Simulation summary

At the r2SCAN level, Sr<sub>2</sub>ScO<sub>3</sub>F [P4/nmm] shows a closest Sc–O contact distance of 1.99 angstrom, a closest Sr–O contact distance of 2.40 angstrom and a closest Sr–F contact distance of 2.46 angstrom.
According to r2SCAN, MnRhZn<sub>4</sub> [Immm] has a nearest-neighbour Zn–Zn distance of 2.41 angstrom and a closest Mn–Rh contact distance of 2.67 angstrom.
At the r2SCAN level, La3Ag3Au [Imm2] shows a closest Ag–Au contact distance of 2.74 angstrom, a nearest-neighbour Ag–Ag distance of 2.80 angstrom, a closest La–Au contact distance of 3.16 angstrom and a closest La–Ag contact distance of 3.17 angstrom.
At the r2SCAN+rVV10 level, Er<sub>2</sub>TeSe<sub>2</sub> [Immm] shows a closest Er–Se contact distance of 2.80 angstrom and a closest Er–Te contact distance of 3.02 angstrom.